Formula; Space group; Theory; Result
Mg8Mn3O11; R-3m; r2SCAN+U; "volume of the unit cell (hexagonal axes) 644.2 Å³; number of formula units Z 3"
K4SrSi3O9; Ama2; r2SCAN; "unit cell volume 1042 Å³; number of formula units Z 4"
La3ZrAs4; Cmmm; r2SCAN+rVV10; "volume of the conventional unit cell 425.8 Å³; number of formula units Z 2"
Mg5AgAuZn5; Pm; PBEsol; cell volume V (Z = 1) 211.7 Å³
TaNbN; P-3m1; rVV10; "conventional cell volume 83.74 Å³; number of formula units Z 2"
stannic sulfide (SnS2); Fd-3m; MACE-MPA-0 (machine-learned potential); unit-cell volume (Z = 16) 1144 Å³
Hf3TaSb4; R3; r2SCAN; "unit cell volume (hexagonal axes, 24 atoms) 514.6 Å³; volume per atom 21.44 Å³"
AlB2-type titanium diboride; -; LDA; "volume of the conventional unit cell (3 atoms) 24.65 Å³; volume per atom 8.218 Å³"
GeWSe4; P2/m; rev-vdW-DF2; "unit cell volume 134.8 Å³; number of atoms in the cell 6"
BaMgSbF; P4/nmm; PBEsol; "unit cell volume 201.6 Å³; number of atoms in the cell 8"
CsZr28Se30; Pmm2; r2SCAN; "cell volume V (Z = 1) 1258 Å³; volume per atom 21.33 Å³"
Mg3LaAl8; P3m1; PBEsol; volume of the unit cell (12 atoms) 233.3 Å³
Mg3Sb2; P-3m1; RPBE; "conventional cell volume 136.9 Å³; number of atoms in the cell 5"
HfFeGa5; P4/mmm; HSE06; "unit-cell volume 110.5 Å³; number of formula units Z 1; volume per atom 15.79 Å³"
PtMoO4; P-1; r2SCAN; "cell volume 262.3 Å³; number of atoms in the cell 24; volume per atom 10.93 Å³"
La5MgCo2; Immm; r2SCAN; unit cell volume (16 atoms) 465.8 Å³